crystal & space group & case & functional & result \\
\hline
chalcopyrite In0.5Ga0.5P & - & Vac_Ga, at the allowed chemical potentials that minimize its formation energy & r2SCAN with HSE06 band edges & formation energy with Fermi level at valence band top (charge +3) 1.23 eV; formation energy with Fermi level at valence band top (charge +2) 1.86 eV; formation energy with Fermi level at valence band top (charge +1) 1.65 eV; formation energy with Fermi level at valence band top (charge 0) 2.96 eV; formation energy with Fermi level at valence band top (charge -2) 5.00 eV; formation energy with Fermi level at valence band top (charge -3) 6.27 eV \\
Ca2MgAl2Si3O12(001) surface & No. 2 & O-terminated, with O and O beneath, from the bulk band edges & HSE & surface electron affinity 0.71 eV \\
ordered Mg0.25Zn0.75O & No. 8 & - & r²SCAN & Frohlich binding (hole) 200 meV; Frohlich binding (electron) 68 meV \\
Sc3SbIn2F14 & No. 44 & at a pressure of 5 GPa & HSE06+BSE & binding energy of the lowest direct exciton 1.024 eV; energy of the lowest bright exciton 4.117 eV; refractive index at 589 nm with excitons 1.915 \\
half-Heusler ZrRhSb & - & - & PET-OMAD-S (machine-learned potential) & longitudinal speed of sound in a polycrystal 4.927 km/s; transverse speed of sound in a polycrystal 2.592 km/s; elastic Debye temperature 316.3 K \\
HoAu2 & No. 139 & - & r²SCAN & plasma energy (a) 5.0 eV; plasma energy (c) 5.3 eV \\
RuIr7 & No. 225 & - & HSE & lowest optical phonon at the zone centre (negative if imaginary) 116.6 cm⁻¹ \\
RhSeF & No. 156 & electrons in the conduction band & HSE06 + spin-orbit coupling & Seebeck coefficient at 900 K (doping 1e+18 per cm³) -677 μV/K; Seebeck coefficient at 900 K (doping 1e+19 per cm³) -479 μV/K; Seebeck coefficient at 900 K (doping 1e+20 per cm³) -290 μV/K; Seebeck coefficient at 900 K (doping 1e+21 per cm³) -148 μV/K \\